Within r2SCAN shifted to the HSE06 gap + spin-orbit coupling, struvite-type TlMgAsO$_{4}$·6H$_{2}$O is found to have a threshold energy for direct absorption of 1 per micrometer of 5.82 eV, a theoretical onset–gap separation (E$_{onset}$ − E$_{gap}$) of 0.10 eV, a threshold energy for direct absorption of 10 per micrometer of 5.87 eV, an absorption coefficient at 589 nm from direct transitions of 0.00 per μm and a η$_{max}$ of an ideal 0.5 μm thick solar cell (direct transitions only) of 0.0 %.
Within r2SCAN shifted to the HSE06 gap, trigonal ScAl$_{2}$F$_{9}$ (space group P$\bar{3}$m1, no. 164) is found to have a threshold energy for direct absorption of 1 per micrometer of 9.37 eV, a theoretical onset–gap separation (E$_{onset}$ − E$_{gap}$) of 0.05 eV, a threshold energy for direct absorption of 10 per micrometer of 9.49 eV, an absorption coefficient at 589 nm from direct transitions of 0.00 per μm and a η$_{max}$ of an ideal 0.5 μm thick solar cell (direct transitions only) of 0.0 %.
Within r2SCAN shifted to the HSE06 gap + spin-orbit coupling, tetragonal RbSrI$_{2}$Cl (space group P4/mmm, no. 123) is found to have a threshold energy for direct absorption of 1 per micrometer of 4.67 eV, a theoretical onset–gap separation (E$_{onset}$ − E$_{gap}$) of 0.25 eV, a threshold energy for direct absorption of 10 per micrometer of 5.36 eV, an absorption coefficient at 589 nm from direct transitions of 0.00 per μm and a η$_{max}$ of an ideal 0.5 μm thick solar cell (direct transitions only) of 0.0 %.
trigonal ScInSnF$_{6}$ (space group P3m1, no. 156) was studied in r2SCAN+rVV10 shifted to the HSE06 gap, where its threshold energy for direct absorption of 1 per micrometer equals 4.24 eV, its theoretical onset–gap separation (E$_{onset}$ − E$_{gap}$) equals 0.19 eV, its threshold energy for direct absorption of 10 per micrometer equals 4.35 eV, its absorption coefficient at 589 nm from direct transitions equals 0.00 per μm and its η$_{max}$ of an ideal 0.5 μm thick solar cell (direct transitions only) equals 0.0 %.
trigonal Ra$_{3}$HgTa$_{2}$O$_{9}$ (space group P$\bar{3}$m1, no. 164) was studied in r2SCAN shifted to the HSE06 gap, where its threshold energy for direct absorption of 1 per micrometer equals 4.99 eV, its theoretical onset–gap separation (E$_{onset}$ − E$_{gap}$) equals 0.30 eV, its threshold energy for direct absorption of 10 per micrometer equals 5.04 eV, its absorption coefficient at 589 nm from direct transitions equals 0.00 per μm and its η$_{max}$ of an ideal 0.5 μm thick solar cell (direct transitions only) equals 0.0 %.
rhombohedral CaY$_{2}$HfO$_{6}$ (space group R3, no. 146) was studied in r2SCAN shifted to the HSE06 gap, where its threshold energy for direct absorption of 1 per micrometer equals 6.41 eV, its theoretical onset–gap separation (E$_{onset}$ − E$_{gap}$) equals 0.15 eV, its threshold energy for direct absorption of 10 per micrometer equals 6.60 eV, its absorption coefficient at 589 nm from direct transitions equals 0.00 per μm and its η$_{max}$ of an ideal 0.5 μm thick solar cell (direct transitions only) equals 0.0 %.
Within r2SCAN+rVV10 shifted to the HSE06 gap, orthorhombic K$_{2}$AgNbS$_{4}$ (space group Fddd, no. 70) is found to have a threshold energy for direct absorption of 1 per micrometer of 3.13 eV, a theoretical onset–gap separation (E$_{onset}$ − E$_{gap}$) of 0.06 eV, a threshold energy for direct absorption of 10 per micrometer of 3.54 eV, an absorption coefficient at 589 nm from direct transitions of 0.00 per μm and a η$_{max}$ of an ideal 0.5 μm thick solar cell (direct transitions only) of 3.3 %.
trigonal MnZrBr$_{6}$ (space group P$\bar{3}$1c, no. 163) was studied in r2SCAN+U+rVV10 shifted to the HSE06 gap, where its threshold energy for direct absorption of 1 per micrometer equals 3.42 eV, its theoretical onset–gap separation (E$_{onset}$ − E$_{gap}$) equals 0.03 eV, its threshold energy for direct absorption of 10 per micrometer equals 3.48 eV, its absorption coefficient at 589 nm from direct transitions equals 0.00 per μm and its η$_{max}$ of an ideal 0.5 μm thick solar cell (direct transitions only) equals 1.6 %.
Within r2SCAN shifted to the HSE06 gap, Rb3NpO4(OH)2·3H2O (space group C2/c) is found to have a threshold energy for direct absorption of 1 per micrometer of 4.66 eV, a theoretical onset–gap separation (E$_{onset}$ − E$_{gap}$) of 0.83 eV, a threshold energy for direct absorption of 10 per micrometer of 4.85 eV, an absorption coefficient at 589 nm from direct transitions of 0.00 per μm and a η$_{max}$ of an ideal 0.5 μm thick solar cell (direct transitions only) of 0.0 %.
Hf3GeO8 (space group I-42m) was studied in r2SCAN shifted to the HSE06 gap, where its threshold energy for direct absorption of 1 per micrometer equals 6.59 eV, its theoretical onset–gap separation (E$_{onset}$ − E$_{gap}$) equals 0.21 eV, its threshold energy for direct absorption of 10 per micrometer equals 6.76 eV, its absorption coefficient at 589 nm from direct transitions equals 0.00 per μm and its η$_{max}$ of an ideal 0.5 μm thick solar cell (direct transitions only) equals 0.0 %.
C16H18O3 (space group P21) was studied in r2SCAN+rVV10 shifted to the HSE06 gap, where its threshold energy for direct absorption of 1 per micrometer equals 3.45 eV, its theoretical onset–gap separation (E$_{onset}$ − E$_{gap}$) equals 0.04 eV, its threshold energy for direct absorption of 10 per micrometer equals 3.51 eV, its absorption coefficient at 589 nm from direct transitions equals 0.00 per μm and its η$_{max}$ of an ideal 0.5 μm thick solar cell (direct transitions only) equals 1.4 %.
monoclinic MgAsS$_{3}$ (space group C2/m, no. 12) was studied in r2SCAN+rVV10 shifted to the HSE06 gap, where its threshold energy for direct absorption of 1 per micrometer equals 3.39 eV, its theoretical onset–gap separation (E$_{onset}$ − E$_{gap}$) equals 0.22 eV, its threshold energy for direct absorption of 10 per micrometer equals 3.61 eV, its absorption coefficient at 589 nm from direct transitions equals 0.00 per μm and its η$_{max}$ of an ideal 0.5 μm thick solar cell (direct transitions only) equals 1.7 %.
Within r2SCAN+rVV10 shifted to the HSE06 gap, trigonal Ga$_{2}$HfCl$_{6}$ (space group P$\bar{3}$1m, no. 162) is found to have a threshold energy for direct absorption of 1 per micrometer of 3.82 eV, a theoretical onset–gap separation (E$_{onset}$ − E$_{gap}$) of 0.04 eV, a threshold energy for direct absorption of 10 per micrometer of 3.94 eV, an absorption coefficient at 589 nm from direct transitions of 0.00 per μm and a η$_{max}$ of an ideal 0.5 μm thick solar cell (direct transitions only) of 0.2 %.
Na2PbUCl8 (space group P2/m) was studied in r2SCAN+U shifted to the HSE06 gap, where its threshold energy for direct absorption of 1 per micrometer equals 3.95 eV, its theoretical onset–gap separation (E$_{onset}$ − E$_{gap}$) equals 1.14 eV, its threshold energy for direct absorption of 10 per micrometer equals 5.04 eV and its absorption coefficient at 589 nm from direct transitions equals 0.00 per μm.
C15H12Br2O3 (space group P-1) was studied in r2SCAN+rVV10 shifted to the HSE06 gap, where its threshold energy for direct absorption of 1 per micrometer equals 3.73 eV, its theoretical onset–gap separation (E$_{onset}$ − E$_{gap}$) equals 0.01 eV, its threshold energy for direct absorption of 10 per micrometer equals 3.85 eV, its absorption coefficient at 589 nm from direct transitions equals 0.00 per μm and its η$_{max}$ of an ideal 0.5 μm thick solar cell (direct transitions only) equals 0.5 %.
orthorhombic ordered In$_{0.5}$Al$_{0.5}$N (space group Pna2$_{1}$, no. 33) was studied in r2SCAN shifted to the HSE06 gap, where its threshold energy for direct absorption of 1 per micrometer equals 2.80 eV, its theoretical onset–gap separation (E$_{onset}$ − E$_{gap}$) equals 0.02 eV, its threshold energy for direct absorption of 10 per micrometer equals 3.63 eV, its absorption coefficient at 589 nm from direct transitions equals 0.00 per μm and its η$_{max}$ of an ideal 0.5 μm thick solar cell (direct transitions only) equals 7.0 %.
Within r2SCAN+rVV10 shifted to the HSE06 gap, C13H14BClN4O4 (space group P-1) is found to have a threshold energy for direct absorption of 1 per micrometer of 4.34 eV, a theoretical onset–gap separation (E$_{onset}$ − E$_{gap}$) of 0.02 eV, a threshold energy for direct absorption of 10 per micrometer of 4.36 eV, an absorption coefficient at 589 nm from direct transitions of 0.00 per μm and a η$_{max}$ of an ideal 0.5 μm thick solar cell (direct transitions only) of 0.0 %.
rhombohedral Ag$_{2}$PbSnCl$_{6}$ (space group R3, no. 146) was studied in r2SCAN+rVV10 shifted to the HSE06 gap, where its threshold energy for direct absorption of 1 per micrometer equals 4.28 eV, its theoretical onset–gap separation (E$_{onset}$ − E$_{gap}$) equals 0.02 eV, its threshold energy for direct absorption of 10 per micrometer equals 4.48 eV, its absorption coefficient at 589 nm from direct transitions equals 0.00 per μm and its η$_{max}$ of an ideal 0.5 μm thick solar cell (direct transitions only) equals 0.0 %.
monoclinic KCaBO$_{3}$ (space group C2/m, no. 12) was studied in r2SCAN shifted to the HSE06 gap, where its threshold energy for direct absorption of 1 per micrometer equals 5.38 eV, its theoretical onset–gap separation (E$_{onset}$ − E$_{gap}$) equals 0.63 eV, its threshold energy for direct absorption of 10 per micrometer equals 6.68 eV, its absorption coefficient at 589 nm from direct transitions equals 0.00 per μm and its η$_{max}$ of an ideal 0.5 μm thick solar cell (direct transitions only) equals 0.0 %.
Within r2SCAN shifted to the HSE06 gap, triclinic Y$_{3}$TaO$_{7}$ (space group P$\bar{1}$, no. 2) is found to have a threshold energy for direct absorption of 1 per micrometer of 5.57 eV, a theoretical onset–gap separation (E$_{onset}$ − E$_{gap}$) of 0.33 eV, a threshold energy for direct absorption of 10 per micrometer of 5.89 eV, an absorption coefficient at 589 nm from direct transitions of 0.00 per μm and a η$_{max}$ of an ideal 0.5 μm thick solar cell (direct transitions only) of 0.0 %.
AgScV2O7 (space group C2) was studied in r2SCAN shifted to the HSE06 gap, where its threshold energy for direct absorption of 1 per micrometer equals 3.54 eV, its theoretical onset–gap separation (E$_{onset}$ − E$_{gap}$) equals 0.23 eV, its threshold energy for direct absorption of 10 per micrometer equals 3.62 eV, its absorption coefficient at 589 nm from direct transitions equals 0.00 per μm and its η$_{max}$ of an ideal 0.5 μm thick solar cell (direct transitions only) equals 1.0 %.
monoclinic La$_{2}$TeO$_{5}$ (space group P2$_{1}$/c, no. 14) was studied in r2SCAN shifted to the HSE06 gap, where its threshold energy for direct absorption of 1 per micrometer equals 4.16 eV, its theoretical onset–gap separation (E$_{onset}$ − E$_{gap}$) equals 0.15 eV, its threshold energy for direct absorption of 10 per micrometer equals 4.60 eV, its absorption coefficient at 589 nm from direct transitions equals 0.00 per μm and its η$_{max}$ of an ideal 0.5 μm thick solar cell (direct transitions only) equals 0.0 %.
beta-HfNBr was studied in r2SCAN+rVV10 shifted to the HSE06 gap, where its threshold energy for direct absorption of 1 per micrometer equals 4.20 eV, its theoretical onset–gap separation (E$_{onset}$ − E$_{gap}$) equals 1.41 eV, its threshold energy for direct absorption of 10 per micrometer equals 4.46 eV, its absorption coefficient at 589 nm from direct transitions equals 0.00 per μm and its η$_{max}$ of an ideal 0.5 μm thick solar cell (direct transitions only) equals 0.2 %.
Within r2SCAN+rVV10 shifted to the HSE06 gap, rhombohedral Ca$_{3}$GeCl$_{8}$ (space group R$\bar{3}$m, no. 166) is found to have a threshold energy for direct absorption of 1 per micrometer of 4.92 eV, a theoretical onset–gap separation (E$_{onset}$ − E$_{gap}$) of 0.27 eV, a threshold energy for direct absorption of 10 per micrometer of 4.98 eV, an absorption coefficient at 589 nm from direct transitions of 0.00 per μm and a η$_{max}$ of an ideal 0.5 μm thick solar cell (direct transitions only) of 0.0 %.